CaCr$_{3}$O$_{4}$ (#223), carriers: holes / HSE06 with spin-orbit coupling where it matters, at 300 K (remark: without spin-orbit coupling) / valence-band DOS effective mass m$_{d}$* from HSE06 9.09 m_e
KTlF2 (P4/nmm) / HSE06 with spin-orbit coupling where it matters, at 300 K / valence-band DOS effective mass m$_{d}$* from HSE06 3.94 m_e
PtS (#131), carriers: holes / HSE06 with spin-orbit coupling where it matters, at 300 K / valence-band DOS effective mass m$_{d}$* from HSE06 0.74 m_e
As$_{3}$Cd$_{3}$Ga$_{2}$InS$_{3}$ (#25), carriers: holes / HSE06 with spin-orbit coupling where it matters, at 300 K / valence-band DOS effective mass m$_{d}$* from HSE06 0.78 m_e